Simulation summary

At the r2SCAN level, MgZrSe2 (P6_3/mmc) shows a largest ω_LO among the polar modes of 346 cm⁻¹. According to r2SCAN shifted to the HSE06 gap, Tb2GeTaN5 (Cmc2_1) (remark: 4f levels left out) has a calculated absorption threshold measured from the band-gap energy of 0.50 eV, a direct absorption onset at α = 10 μm⁻¹ of 2.69 eV, an absorption coefficient at 589 nm from direct transitions of 4.9 per μm and a limiting efficiency of a 0.5-micrometre-thick solar cell based on the direct absorption spectrum of 20.1 %.